Calculated properties

At the r2SCAN+U level, ZnNiO<sub>2</sub> in Fd-3m shows a volumetric mass density of 6.86 g/cc.
According to r2SCAN meta-GGA, TiTaZn in P4/nmm has a net spin moment of 0.00 μB per atom.
At the r2SCAN, of the electrons alone level, TlLuTe<sub>2</sub> in R-3m shows a double refraction of 0.117 and a refractive index (RI) of 2.998.
At the DFT-LDA level, MgS2 in Pa-3 shows a TDDFT absorption depth at 30.4 nm of 385.2 nm, a TDDFT absorption depth at 58.4 nm of 20.0 nm, a reflectivity at 30.4 nm (TDDFT) of 0.19 %, a reflectivity at 58.4 nm (TDDFT) of 9.4 % and an absorption length ratio L<sub>abs</sub>(30.4 nm)/L<sub>abs</sub>(58.4 nm) of 19.3.
At the DFT (PBE) level, α-GeTe in R3m (+1.2% biaxial strain in the (0001) plane) shows a computed smallest direct gap of 0.726 eV.
According to rev-vdW-DF2, Zr<sub>4</sub>P<sub>3</sub>Cl<sub>2</sub> in P-3m1 has a heat of formation of -1.56 eV atom⁻¹.
Measurements on LaRhSi3 (I4mm) find a superconducting temperature of 2.7 K (tI10 (BaNiSn3 type)). According to isotropic Eliashberg theory in PBEsol, LaRhSi<sub>3</sub> in I4mm has a T<sub>c</sub> (isotropic Migdal–Eliashberg) of 0.9 K.
According to r2SCAN meta-GGA, KMn2AsS in Cmmm has a heat of formation of -0.94 eV atom⁻¹.
When CaTe (Fm-3m) is measured, the formation enthalpy is -263.6 kJ/mol (B1, 298.15 K). At the DFT (PBEsol) level, rock salt CaTe shows a heat of formation of -1.65 eV atom⁻¹.
At the r2SCAN with the coupling to phonons level, PdAg<sub>2</sub> in I4/mmm shows a Sommerfeld constant γ from r2SCAN of 2.78 mJ/(mol K²).
According to DFT (PBE), TiBe2 in P6/mmm has an atomic volume of 11.4 Å^3/atom.
According to DFT (PBE), Cd<sub>2</sub>TeS in Cm has an atomic volume of 30.6 Å^3/atom.
At the PBE0 level, ScInN<sub>2</sub> in P4/mmm (+1.2% shear strain between [001] and [110]) shows a computed smallest direct gap of 2.794 eV.
Experimentally, LiCl (Fm-3m) has a band gap of 9.4 eV (rock salt, mostly low-temperature values). At the PBE0@PBE level, rock salt LiCl in Fm-3m shows a computed energy gap of 8.62 eV.
According to HSE06 hybrid DFT, Pb<sub>2</sub>Hg<sub>3</sub>SeTe<sub>4</sub> in Imm2 (+1.2% shear strain between [001] and [100]) has a computed energy gap of 0.92 eV.
According to r2SCAN+rVV10, CsRbPtC<sub>2</sub> in P3m1 has a net spin moment of 0.00 μB per atom.